{"compound": "monoclinic AuRbSe3", "space_group": "C2/c", "method": "r2SCAN+rVV10", "cell volume V (20 atoms) [Å³]": 592.0, "volume per atom [Å³]": 29.60}
{"compound": "hexagonal MoLi2N2", "space_group": "P63/mmc", "method": "r2SCANh", "unit cell volume [Å³]": 86.10, "number of formula units Z": 2, "volume per atom [Å³]": 8.610}
{"compound": "monoclinic Al3PAsSb", "space_group": "Cm", "method": "PET-MAD-S 1.6+D3(BJ) (machine-learned potential)", "volume of the unit cell [Å³]": 284.4, "number of formula units Z": 2, "volume per atom [Å³]": 23.70}
{"compound": "monoclinic Co3Lu2Si5", "space_group": "C2/c", "method": "r2SCAN meta-GGA", "conventional cell volume (40 atoms) [Å³]": 563.2}
{"compound": "CrB-type ScSi", "space_group": "Cmcm", "method": "r2SCAN meta-GGA", "unit-cell volume [Å³]": 144.8, "number of formula units Z": 4}
{"compound": "hexagonal ZrHf3Mg3", "space_group": "P63/m", "method": "DFT (PBEsol)", "unit cell volume (Z = 2) [Å³]": 301.7}
{"compound": "AlB2-type MgB2", "space_group": "P6/mmm", "method": "DFT (PBEsol)", "unit-cell volume (3 atoms) [Å³]": 28.42}
{"compound": "Ba3Ca3CdAu4", "space_group": "Cm", "method": "DFT-LDA", "unit cell volume [Å³]": 630.3, "number of formula units Z": 2}